DFT results

HfBr$_4$ (hafnium tetrabromide) (P2/c) | rev-vdW-DF2 | unit cell volume: 322.3 Å³ | number of atoms in the cell: 10
PtGe$_2$ (platinum digermanide) (Pnnm) | PET-OMAD-S (machine-learned potential) | cell volume: 104.5 Å³ | number of atoms in the cell: 6
GaAlN$_2$ (P3m1) | PET-MAD-S 1.6 (machine-learned potential) | volume of the conventional unit cell: 174.4 Å³ | number of formula units Z: 4
La3PS2 (Immm) | MS1 | unit cell volume (Z = 2): 314.6 Å³
Sm2PdAs2 (P63/mmc) | DFT (r2SCAN) | volume of the conventional unit cell: 231.6 Å³ | number of atoms in the cell: 10
BePbSn2As4 (I-4) | DFT-PBEsol | conventional cell volume (16 atoms): 431.2 Å³
Mn$_2$AlN$_4$ (Fd$\bar{3}$m) | DFT (r2SCAN) | volume of the unit cell: 537.0 Å³ | number of atoms in the cell: 56
L1₀-ordered AuAg | DFT-PBE | cell volume V (Z = 1): 35.61 Å³
TiNbRh$_6$Ga$_4$ (Cmmm) | hybrid DFT (HSE06) | unit cell volume: 335.9 Å³ | number of formula units Z: 2 | volume per atom: 13.99 Å³
Cu$_4$Au$_4$Ge (I4/mmm) | DFT (r2SCAN) | volume of the unit cell (Z = 2): 269.6 Å³
CrRuIr$_4$ (C2/m) | DFT (r2SCAN) | unit cell volume: 166.3 Å³ | number of formula units Z: 2
Tl$_2$CuPdF$_6$ (I4/mmm) | r2SCAN+U | cell volume V: 299.0 Å³ | number of formula units Z: 2 | volume per atom: 14.95 Å³